Computed values

We ran HSE06 hybrid DFT on SrRu2Sb2 (I4/mmm) and found that its computed band gap with spin-orbit coupling is 0.00 eV.
We ran r2SCAN meta-GGA on SnGeSi6 (P-42m) (+1.2% biaxial strain in the (001) plane) and found that its strain normal to the (001) plane is -0.914 %.
When NbSnS2Se2 (P-3m1) (ε_biax = +0.5% in the (0001) plane) is calculated with r2SCAN+D3(BJ), the density of states within about 0.2 eV of the Fermi level is 0.364 states/eV per atom, the energy relative to the unstrained cell is 0.536 meV/atom and the mean in-plane stress, positive in tension is 0.829 GPa.
When the (Sb_Se + Se_Sb) defect complex in SbSe2 (C2/m) (charge: 0) is calculated with r2SCAN+rVV10, the energy to exchange two nearby atoms is 1.49 eV.